First-principles data

At the hybrid DFT (HSE06) level, AgPdI3O9 in No. 2 (remark: it relaxed far from the starting structure) shows a lattice constant a of 7.581 Å, a lattice constant b of 8.373 Å, a lattice constant c of 8.429 Å, a cell angle α of 63.76 degrees, a cell angle β of 78.23 degrees and a cell angle γ of 83.70 degrees.

According to r2SCAN+rVV10, Ge3Te4 in No. 166 has a resistivity times mean free path along worst axis of 21.4 ×10⁻¹⁶ Ω m².

According to r2SCAN+rVV10, La3AsTe6 in No. 36 has an electron density of states mass of 1.1 m_e, an effective density of conduction states at 300 K of 2.9e+19 per cm³, a distance to the next conduction band of 0.70 eV, a hole mass of 2.7 m_e, a hole density of states mass of 4.7 m_e and an effective density of valence states at 300 K of 2.5e+20 per cm³.

At the r2SCAN+rVV10 level, Zr2AgTl3Se6 in No. 12 shows a mean Bader charge (Tl) of 0.57 e, a mean Bader charge (Ag) of 0.42 e, a mean Bader charge (Zr) of 2.04 e and a mean Bader charge (Se) of -1.03 e.